protactinium osmium boride (PaOs3B) [Pm-3m] was studied in r²SCAN, where its unit cell volume equals 74.50 Å³, its number of formula units Z equals 1 and its volume per atom equals 14.90 Å³.
Within MACE-MPA-0 (machine-learned potential), barium dioxide [Fm-3m] is found to have a unit-cell volume (12 atoms) of 239.6 Å³.
corundum-type thallium sesquioxide was studied in r²SCAN, where its unit cell volume (hexagonal axes, 30 atoms) equals 431.7 Å³.
Zr5Ge3C [P6_3/mcm] was studied in r²SCAN, where its volume of the unit cell (18 atoms) equals 320.2 Å³ and its volume per atom equals 17.79 Å³.
Nb3CN2 [I4/mmm] was studied in PBEsol, where its unit cell volume equals 128.1 Å³ and its number of atoms in the cell equals 12.
Within r²SCAN, SmPtAgSn2 intermetallic [P4/nmm] is found to have a volume of the conventional unit cell of 227.0 Å³, a number of atoms in the cell of 10 and a volume per atom of 22.70 Å³.
Within PET-MAD-S 1.6+D3(BJ) (machine-learned potential), indium aluminum antimonide (InAl2Sb3) [P3m1] is found to have a unit cell volume (6 atoms) of 184.5 Å³ and a volume per atom of 30.75 Å³.
β-nickel diarsenide was studied in PBE, where its unit cell volume (Z = 2) equals 101.2 Å³.
bismuth tin selenide (Bi6SnSe10) [R-3m] was studied in r2SCAN+rVV10, where its unit cell volume (hexagonal axes, Z = 3) equals 1468 Å³.
Within PET-OMat-S (machine-learned potential), MnFeNi4Pd2 [P-4m2] is found to have a volume of the unit cell of 99.54 Å³, a number of atoms in the cell of 8 and a volume per atom of 12.44 Å³.
magnesium lead tin selenide (MgPb2Sn2Se5) [R3m] was studied in r²SCAN, where its unit-cell volume (hexagonal axes) equals 806.0 Å³ and its number of atoms in the cell equals 30.
zinc blende mercury(II) sulfide was studied in r2SCAN+rVV10, where its cell volume V equals 204.9 Å³ and its number of atoms in the cell equals 8.
calcite-type indium(III) borate was studied in HSE06, where its unit cell volume (hexagonal axes, Z = 6) equals 314.4 Å³ and its volume per atom equals 10.48 Å³.
TiHfCN [P4mm] was studied in MACE-MPA-0 (machine-learned potential), where its unit cell volume equals 89.10 Å³ and its number of formula units Z equals 2.
Within MACE-MPA-0 (machine-learned potential), vanadium(IV) oxide [P4_2nm] (remark: not the ground state; doubtful) is found to have a unit-cell volume (6 atoms) of 62.05 Å³ and a volume per atom of 10.34 Å³.
Within PBEsol, As3N5 [C2/c] is found to have a unit cell volume (32 atoms) of 494.0 Å³.
Within PBEsol, Ca2YAu3 intermetallic [Cmmm] is found to have a conventional cell volume (Z = 2) of 271.4 Å³.
strontium chromium nitride (Sr3CrN3) [P6_3/m] was studied in PET-OMat-S (machine-learned potential), where its volume of the unit cell (14 atoms) equals 284.0 Å³.
Hf6Mn3Ni2Ir intermetallic [Immm] was studied in PBEsol, where its unit-cell volume equals 373.4 Å³, its number of formula units Z equals 2 and its volume per atom equals 15.56 Å³.
In2AsP [P3m1] was studied in AM05, where its conventional cell volume equals 107.6 Å³ and its number of formula units Z equals 1.
copper arsenide (CuAs2) [C2/c] was studied in r²SCAN, where its cell volume V equals 225.5 Å³ and its number of atoms in the cell equals 12.
Tl4SnTe3 [I4/mcm] was studied in r2SCAN+rVV10, where its unit cell volume (Z = 4) equals 1015 Å³.
Within r²SCAN, diiron arsenide [Amm2] is found to have a unit cell volume of 240.3 Å³ and a number of formula units Z of 6.
Within MACE-MPA-0 (machine-learned potential), copper niobium oxide (CuNbO3) [R-3] is found to have a unit cell volume (hexagonal axes) of 359.4 Å³ and a number of formula units Z of 6.
Within r²SCAN, calcium yttrium gallium silicide (CaYGa2Si2) [P-6m2] is found to have a volume of the unit cell (Z = 1) of 123.3 Å³.
NbNiIrPt [Pmmm] was studied in AM05, where its unit-cell volume equals 56.31 Å³ and its number of formula units Z equals 1.
Within r²SCAN, Ag7Sn [Fm-3m] is found to have a cell volume V of 575.4 Å³, a number of atoms in the cell of 32 and a volume per atom of 17.98 Å³.
cubic perovskite BaNbO3 [Pm-3m] was studied in PET-MAD-S 1.6 (machine-learned potential), where its unit cell volume (5 atoms) equals 69.03 Å³.
Within LDA, cobalt gallium germanide (CoGaGe) [P4/nmm] (remark: doubtful) is found to have a unit-cell volume of 80.90 Å³ and a number of atoms in the cell of 6.
Within PET-MAD-S 1.6+D3(BJ) (machine-learned potential), Ga5C3N [P6_3mc] is found to have a unit cell volume (18 atoms) of 217.2 Å³ and a volume per atom of 12.07 Å³.
Sc5Ge4 [Cmce] was studied in r²SCAN, where its cell volume V (Z = 4) equals 719.3 Å³.
indium gallium arsenide (In2GaAs3) [C2/m] was studied in r²SCAN, where its conventional cell volume equals 544.1 Å³, its number of formula units Z equals 4 and its volume per atom equals 22.67 Å³.